Simulation summary

Nb3V(PO4)6 (space group P1, #1) | r²SCAN+U | cell volume per atom: 14 A^3/atom
CoNi2 (space group I4/mmm), +1% biaxial strain in the (001) plane | SevenNet-0 (machine-learned potential) | cell volume per atom: 11 A^3/atom
Mg30MnSnO32 (space group P4/mmm, #123) | r²SCAN+U | energy separation to the next valence band of the same spin: 0.17 eV
non-crystalline O0.6Al0.4, substitutional silver on the aluminum site (AgAl), site average | HSE06 (remark: this method missed its lab check; a learned potential made the glass) | vertical CTL (-2 → -1) vs. VBM: 0.99 eV | energy separation from the vertical -2 → -1 level up to the conduction band edge: 4.47 eV
Sc2Cu5Al5 (space group Pmmm, #47) | r²SCAN | real dielectric function ε1(633 nm): 1.8 | imaginary permittivity ε″ at 633 nm: 21
Rb2CoSe2 (space group Ibam) | r²SCAN+rVV10 | 1D u_rms(Rb) at 0 K: 0.055 Å | 1D u_rms(Co) at 0 K: 0.049 Å | 1D u_rms(Se) at 0 K: 0.049 Å
Nb3Cr (space group R-3m, #166) | r²SCAN | heat of formation: 0.1 eV atom⁻¹
LaGa5 (space group I4/mmm, #139) | r²SCAN | bare plasma frequency ωpl: 3.85 eV | RMS Fermi velocity: 7.18 ×10⁵ m/s | product of electrical resistivity ρ and carrier mean free path λ: 25.6 ×10⁻¹⁶ Ω m² | ωp,min: 2.03 eV | ωp,max: 4.49 eV | product of bulk resistivity and mean free path (ρ0λ) along the optimal axis: 19.1 ×10⁻¹⁶ Ω m²
AgScSnSeS2 (space group Cmcm, #63) | r²SCAN | dE_g/dP: -138 meV/GPa | theoretical volume deformation potential of the band gap aV: 5.00 eV | theoretical aV (lowest direct gap): 2.73 eV | inverse volume compressibility: 36.1 GPa
CaRhGa4 (space group Pmma, #51) | r²SCAN | single-crystal elastic constant C44: 62.1 GPa | single-crystal elastic constant C55: 44.6 GPa | single-crystal elastic constant C66: 63.3 GPa
Y3Ag2In9 (space group Immm, #71) | r²SCAN | absorption cross section per particle volume (C_abs/V) for a small sphere immersed in water, 400 to 700 nm: 11 μm²/μm³ | absorption cross section per particle volume (C_abs/V) for a small sphere immersed in water, 700 to 1350 nm: 3.9 μm²/μm³
HgC4N2H4Cl2 (space group C2/m, #12) | r²SCAN+rVV10 | effective electron mass at 11° to the a* axis: 1.2 mₑ | electron effective mass along the b axis: 1.8 mₑ | electron effective mass along a direction 11° from [001]: 3.7 mₑ
Y3Mg2Pd3 (0 2 3) surface (space group Cmcm, #63) | the study of adsorption in HSE06 (starting from r²SCAN's structures) | energy of adsorption of CH3 from the Heyd–Scuseria–Ernzerhof (HSE06) functional: 0.18 eV
La4Bi2O9 (space group P1), interstitial Bi, in the growth that favours it most | r²SCAN with HSE06 band edges (remark: further charges may be stable) | formation energy (EF = Eg/2): 1.00 eV
BaRh3Zn2 (space group P6/mmm) | r²SCAN | R at λ = 450 nm: 50 % | R at λ = 550 nm: 59 % | R at λ = 633 nm: 64 % | R at λ = 650 nm: 65 %
rhombohedral YOF(0001) deposited on tetragonal SnO2(100) | r²SCAN+rVV10 | separation work: 1.14 J/m2 | minimum interfacial distance: 2.04 Å | interface dipole Δ: -1.09 eV
CsAgTeS3 (0 0 1) surface (space group P21/c, #14), film thickness 8.2 Å | PBEsol | CBM depth below vacuum: 2.9 eV
Y5Ag4Ga (space group P4/mmm, #123) | r²SCAN | R at λ = 450 nm: 39 % | R at λ = 550 nm: 48 % | R at λ = 633 nm: 52 % | R at λ = 650 nm: 53 %
HgTe6 (space group C2) | r²SCAN+rVV10 | volumetric mass density: 6.87 g/cc | ΔE vs. competing phases: 7 meV atom⁻¹ | cohesive energy: 2.27 eV atom⁻¹
Ba2Ag4Sn5 (space group Immm, #71) | r²SCAN | nearest-neighbour bond length d(Ag–Sn): 2.83 Å | nearest-neighbour bond length d(Ba–Ag): 3.51 Å
corundum-type indium(III) oxide, indium-site vacancy (VIn), in the growth limit that most favours this defect | r²SCAN with HSE06 band edges (remark: further charges may be stable) | defect formation energy of the +3 charge state for EF at the valence band edge: 2.70 eV | defect formation energy of the +2 charge state for EF at the valence band edge: 3.20 eV | defect formation energy of the +1 charge state for EF at the valence band edge: 4.42 eV | defect formation energy of the 0 charge state for EF at the valence band edge: 6.38 eV | defect formation energy of the -1 charge state for EF at the valence band edge: 8.00 eV | defect formation energy of the -3 charge state for EF at the valence band edge: 11.73 eV
NaGaTe2 (space group I-42d) | HSE06+D3 | net magnetization: 0.0 μB per atom
platinum diselenide (space group R-3m, #166) | r²SCAN+SOC (remark: The undoped crystal's own electrons and holes change the coefficient by 10 μV/K or more up to 10¹⁹ per cm³ at 600 K and up to 10²⁰ at 900 K, and the second set's often at heavier doping and lower temperature too. Those values, of which some even have their sign reversed, hang on the gap, and on giving electrons and holes the same relaxation time. r2SCAN usually makes a gap too narrow. HSE06 gives these bands a gap of 0.76 eV) | thermoelectric power of the undoped crystal parallel to the a axis at 300 K: -564 uV/K | thermoelectric power of the undoped crystal parallel to the a axis at 600 K: -290 uV/K | thermoelectric power of the undoped crystal parallel to the a axis at 900 K: -204 uV/K | Seebeck coefficient Sc of the undoped material at 600 K: -159 uV/K | Seebeck coefficient Sc of the undoped material at 900 K: -166 uV/K
LiHgI3 (space group Cmc21) | r²SCAN+rVV10 | ratio of bulk to shear moduli (K/G): 2.31 | longitudinal wave speed cL: 2.05 km s⁻¹ | vt: 1.07 km s⁻¹ | average sound velocity: 1.20 km s⁻¹ | θ_Debye: 109 K | minimum lattice thermal conductivity: 0.22 W/mK
HfTiCu2Si4 (space group P4mm) | r²SCAN | unscreened free-electron (Drude) plasma energy: 3.90 eV | lowest unscreened intraband plasma energy over electric-field directions: 3.43 eV | first (lowest) plasmon energy: 18.77 eV | solar energy absorption of an opaque layer: 44 % | T_vis of a 10 nm film: 22 % | width of the hyperbolic region: 0.00 eV
MgRhCuZn (space group Pmmm, #47) | r²SCAN | single-crystal elastic constant C44: 82.4 GPa | single-crystal elastic constant C55: 83.1 GPa | single-crystal elastic constant C66: 101 GPa
CaMgAu (space group I4/mmm) | r²SCAN | total DOS at the Fermi energy calculated with SOC: 0.46 per eV per atom
Cd2GeP4 (space group Pnma, #62), substitutional arsenic on the phosphorus site (AsP), 4c position, (x, y, z) = (0.1, 0.25, 0.96), growth chemical potentials minimizing the defect's E_form | r²SCAN with HSE06 band edges | defect formation energy of the 0 charge state for EF at the valence band edge: -0.01 eV
K4In4As3P (space group P1) | r²SCAN (remark: doubtful) | me*: 0.21 mₑ
Cs2NaBAs2 (space group C2/m, #12) | r²SCAN+rVV10 | hull distance: 17 meV atom⁻¹ | cohesive energy: 3.03 eV atom⁻¹ | volumetric mass density: 3.72 g/cc
Ca2HfZrSb4 (space group P2/m) | r²SCAN | heat of formation: -1.0 eV atom⁻¹
Rb3HoEr2O6 (space group C2/m, #12) | HSE06 (remark: 4f levels left out) | theoretical minimum direct band gap: 5.22 eV